- La4InSi3 (Pmm2, #25): DFT-r2SCAN plasma frequency 2.59 eV, v_F,rms 3.62 ×10⁵ m/s, electrical resistivity times electron MFP 28.5 ×10⁻¹⁶ Ω m², minimum plasma energy ħω_p 1.43 eV, ω_p,max 3.86 eV, product of resistivity and electron mean free path along the most favourable axis 13.8 ×10⁻¹⁶ Ω m²
- Nb6Mo5Co (Immm, #71): DFT-r2SCAN plasma frequency 4.48 eV, v_F,rms 4.49 ×10⁵ m/s, electrical resistivity times electron MFP 12.3 ×10⁻¹⁶ Ω m², minimum plasma energy ħω_p 3.81 eV, ω_p,max 4.99 eV, product of resistivity and electron mean free path along the most favourable axis 10.2 ×10⁻¹⁶ Ω m²
- ScHfRu2 (P4/mmm, #123): DFT-r2SCAN plasma frequency 6.30 eV, v_F,rms 8.02 ×10⁵ m/s, electrical resistivity times electron MFP 10.3 ×10⁻¹⁶ Ω m², minimum plasma energy ħω_p 6.17 eV, ω_p,max 6.55 eV, product of resistivity and electron mean free path along the most favourable axis 9.32 ×10⁻¹⁶ Ω m²
- MgCoRh2N (P4/mmm, #123): DFT-r2SCAN plasma frequency 3.05 eV, v_F,rms 2.77 ×10⁵ m/s, electrical resistivity times electron MFP 16.8 ×10⁻¹⁶ Ω m², minimum plasma energy ħω_p 2.26 eV, ω_p,max 3.38 eV, product of resistivity and electron mean free path along the most favourable axis 13.7 ×10⁻¹⁶ Ω m²
- MoPt2 (Cmcm, #63): DFT-r2SCAN plasma frequency 5.38 eV, v_F,rms 4.91 ×10⁵ m/s, electrical resistivity times electron MFP 9.24 ×10⁻¹⁶ Ω m², minimum plasma energy ħω_p 4.13 eV, ω_p,max 7.14 eV, product of resistivity and electron mean free path along the most favourable axis 6.00 ×10⁻¹⁶ Ω m²
- Nb2VSb (P42/mmc, #131): DFT-r2SCAN plasma frequency 1.93 eV, v_F,rms 2.34 ×10⁵ m/s, electrical resistivity times electron MFP 34.6 ×10⁻¹⁶ Ω m², minimum plasma energy ħω_p 1.87 eV, ω_p,max 2.05 eV, product of resistivity and electron mean free path along the most favourable axis 29.4 ×10⁻¹⁶ Ω m²
- CrAgAl2 (P4/mmm, #123): DFT-r2SCAN plasma frequency 4.07 eV, v_F,rms 6.31 ×10⁵ m/s, electrical resistivity times electron MFP 19.3 ×10⁻¹⁶ Ω m², minimum plasma energy ħω_p 4.02 eV, ω_p,max 4.09 eV, product of resistivity and electron mean free path along the most favourable axis 19.1 ×10⁻¹⁶ Ω m²
- Re3P4 (C2/m, #12): DFT-r2SCAN plasma frequency 3.44 eV, v_F,rms 4.33 ×10⁵ m/s, electrical resistivity times electron MFP 19.3 ×10⁻¹⁶ Ω m², minimum plasma energy ħω_p 2.36 eV, ω_p,max 4.73 eV, product of resistivity and electron mean free path along the most favourable axis 11.5 ×10⁻¹⁶ Ω m²
- Ba12Au5O2 (C2/m, #12): DFT-r2SCAN plasma frequency 1.71 eV, v_F,rms 2.47 ×10⁵ m/s, electrical resistivity times electron MFP 44.7 ×10⁻¹⁶ Ω m², minimum plasma energy ħω_p 1.23 eV, ω_p,max 1.98 eV, product of resistivity and electron mean free path along the most favourable axis 32.9 ×10⁻¹⁶ Ω m²
- Fe3NiRh4 (Pmmm, #47): DFT-r2SCAN plasma frequency 5.03 eV, v_F,rms 4.44 ×10⁵ m/s, electrical resistivity times electron MFP 12.9 ×10⁻¹⁶ Ω m², minimum plasma energy ħω_p 4.74 eV, ω_p,max 5.23 eV, product of resistivity and electron mean free path along the most favourable axis 11.5 ×10⁻¹⁶ Ω m²
- SrY12Ni6 (Im-3, #204): DFT-r2SCAN plasma frequency 0.92 eV, v_F,rms 1.56 ×10⁵ m/s, electrical resistivity times electron MFP 93.7 ×10⁻¹⁶ Ω m²
- LaNi12 (I4/mmm, #139): DFT-r2SCAN plasma frequency 3.46 eV, v_F,rms 2.29 ×10⁵ m/s, electrical resistivity times electron MFP 14.4 ×10⁻¹⁶ Ω m², minimum plasma energy ħω_p 3.29 eV, ω_p,max 3.78 eV, product of resistivity and electron mean free path along the most favourable axis 12.7 ×10⁻¹⁶ Ω m²
- Mg17Al11Sn (Cm, #8): DFT-r2SCAN plasma frequency 4.04 eV, v_F,rms 6.57 ×10⁵ m/s, electrical resistivity times electron MFP 21.8 ×10⁻¹⁶ Ω m², minimum plasma energy ħω_p 4.01 eV, ω_p,max 4.07 eV, product of resistivity and electron mean free path along the most favourable axis 21.4 ×10⁻¹⁶ Ω m²
- RbScInTe3 (P21/m, #11): r²SCAN+rVV10 plasma frequency 1.63 eV, v_F,rms 3.18 ×10⁵ m/s, electrical resistivity times electron MFP 62.6 ×10⁻¹⁶ Ω m², minimum plasma energy ħω_p 0.48 eV, ω_p,max 2.36 eV, product of resistivity and electron mean free path along the most favourable axis 31.3 ×10⁻¹⁶ Ω m²
- Y2FePt4Ge3 (P-4m2, #115): DFT-r2SCAN plasma frequency 3.46 eV, v_F,rms 4.69 ×10⁵ m/s, electrical resistivity times electron MFP 20.0 ×10⁻¹⁶ Ω m², minimum plasma energy ħω_p 0.86 eV, ω_p,max 4.20 eV, product of resistivity and electron mean free path along the most favourable axis 13.6 ×10⁻¹⁶ Ω m²
- La6YS8 (Fm-3m): r²SCAN+rVV10 plasma frequency 3.55 eV, v_F,rms 5.83 ×10⁵ m/s, electrical resistivity times electron MFP 24.7 ×10⁻¹⁶ Ω m²